composition	conventional cell volume (lab-measured)
Ti5Ge3 (D8_8, P63/mcm, 16 atoms per cell)	257 Å³, or 16.06 Å³ per atom
CdF2 (fluorite, Fm-3m, Z = 4, 298 K)	156.9 Å³, or 13.07 Å³ per atom